We ran HSE06 with spin-orbit coupling where it matters, at 300 K on CaZnOS [P63mc] and found that its density of states effective mass for electrons m_de with the HSE06 hybrid functional is 0.28 m_0.

When Cd₂MgTe₄Zn [No. 82] (carriers: electrons) is calculated with HSE06 with spin-orbit coupling where it matters, at 300 K, the density of states effective mass for electrons m_de with the HSE06 hybrid functional is 0.13 m_0.